tetragonal titanium osmium oxide Ti₂OsO₆ [P-42₁m, no. 113] / DFT (r2SCAN) / total magnetic moment 0.00 μB per formula unit
hexagonal SmCuAl intermetallic [P-62m, no. 189] / DFT-PBEsol (remark: 4f moments left out) / total magnetic moment 0.00 μB per formula unit
tetragonal potassium beryllium phosphide KBe₄P₃ [P4/mmm, no. 123] / DFT (r2SCAN) / total magnetic moment 0.00 μB per formula unit
LiIn(CN2)2 [Pbcn] / hybrid DFT (HSE06) / total magnetic moment 0.00 μB per formula unit
KGa2I2Br5 [P1] / r2SCAN+rVV10 / total magnetic moment 0.00 μB per formula unit
monoclinic sodium vanadium chloride Na₃VCl₆ [P2₁/c, no. 14] / r2SCAN+rVV10 / total magnetic moment 0.00 μB per formula unit
FeB-type TiB / SCAN / total magnetic moment 0.00 μB per formula unit
hexagonal ScMoBe₄ intermetallic [P6₃/mmc, no. 194] / DFT (r2SCAN) / total magnetic moment 0.00 μB per formula unit
trigonal lithium calcium magnesium phosphide Li₂CaMgP₂ [P3m1, no. 156] / SCAN / total magnetic moment 0.00 μB per formula unit
rhombohedral rubidium cerium sulfide RbCeS₂ [R-3m, no. 166] / HSE03 / total magnetic moment 1.0 μB per formula unit
Ba4SrCa4 [I4/mmm] / DFT (r2SCAN) / total magnetic moment 0.00 μB per formula unit
cubic CsTaO₃ / r2SCAN+rVV10 / total magnetic moment 0.00 μB per formula unit
orthorhombic BaMgSbAs [Imm2, no. 44] / r2SCAN+rVV10 / total magnetic moment 0.00 μB per formula unit
tetragonal titanium tantalum nitride TiTaN₂ [I4₁/amd, no. 141] / DFT (r2SCAN) / total magnetic moment 0.00 μB per formula unit
spinel CdFe₂O₄ / DFT-PBE (remark: not the ground state) / total magnetic moment 9.50 μB per formula unit
hexagonal zinc aluminum zirconium nitride ZnAl₂ZrN₄ [P6₃mc, no. 186] / DFT (r2SCAN) / total magnetic moment 0.00 μB per formula unit